Computed values

YOs2Si2 (#139) by DFT (r2SCAN) => optical dielectric constant (real part, 633 nm) 0.58, imaginary part of the dielectric constant at a wavelength of 633 nm 8.6
Ca4GeAs (#123) by DFT (r2SCAN) => optical dielectric constant (real part, 633 nm) 8.0, imaginary part of the dielectric constant at a wavelength of 633 nm 4.3
NpCr2Si2C (#123) by DFT (r2SCAN) => optical dielectric constant (real part, 633 nm) 7.6, imaginary part of the dielectric constant at a wavelength of 633 nm 18
MoRhPd2 (P4mm) by DFT (r2SCAN) => optical dielectric constant (real part, 633 nm) -11, imaginary part of the dielectric constant at a wavelength of 633 nm 34
Ti4CuSi4 (#12) by DFT (r2SCAN) => optical dielectric constant (real part, 633 nm) 1.6, imaginary part of the dielectric constant at a wavelength of 633 nm 20
Sr3YMg4 (#123) by DFT (r2SCAN) => optical dielectric constant (real part, 633 nm) -3.5, imaginary part of the dielectric constant at a wavelength of 633 nm 10
Au2PtAl (P4mm) by DFT (r2SCAN) => optical dielectric constant (real part, 633 nm) -14, imaginary part of the dielectric constant at a wavelength of 633 nm 10
CaScAu4 (P4/mmm) by DFT (r2SCAN) => optical dielectric constant (real part, 633 nm) 3.3, imaginary part of the dielectric constant at a wavelength of 633 nm 13
ScPd5Ga2 (#139) by DFT (r2SCAN) => optical dielectric constant (real part, 633 nm) 8.5, imaginary part of the dielectric constant at a wavelength of 633 nm 21
L12 Zr3Al by DFT (r2SCAN) => optical dielectric constant (real part, 633 nm) 1.8, imaginary part of the dielectric constant at a wavelength of 633 nm 20
CaAu3InAl (#15) by DFT (r2SCAN) => optical dielectric constant (real part, 633 nm) -16, imaginary part of the dielectric constant at a wavelength of 633 nm 19
TiPt2Cu2 (C2/m) by DFT (r2SCAN) => optical dielectric constant (real part, 633 nm) 4.9, imaginary part of the dielectric constant at a wavelength of 633 nm 29
Pd3Pb2Te2 (#59) by DFT (r2SCAN) => optical dielectric constant (real part, 633 nm) 5.0, imaginary part of the dielectric constant at a wavelength of 633 nm 18
La2Ga3Al2 (#63) by DFT (r2SCAN) => optical dielectric constant (real part, 633 nm) -2.6, imaginary part of the dielectric constant at a wavelength of 633 nm 27
Ca2Pt3ZnSi4 (#115) by DFT (r2SCAN) => optical dielectric constant (real part, 633 nm) -9.0, imaginary part of the dielectric constant at a wavelength of 633 nm 13
Ca5Pt2Bi (#140) by DFT (r2SCAN) => optical dielectric constant (real part, 633 nm) 3.7, imaginary part of the dielectric constant at a wavelength of 633 nm 10